Calculations on LaCuSiN (P4/nmm) with r2SCAN meta-GGA yield a number of 3p electrons per silicon atom in filled states of 2.6, an occupied Si 3p band centre relative to EF of -3.74 eV, a number of 2p electrons per nitrogen atom in filled states of 4.1 and an occupied N 2p band centre relative to EF of -3.76 eV.
With r2SCAN meta-GGA, we obtain for hexagonal Sn2ZnHf6 (P-62m, hexagonal) a number of 5p electrons per tin atom in filled states of 3.1 and an occupied Sn 5p band centre relative to EF of -2.79 eV.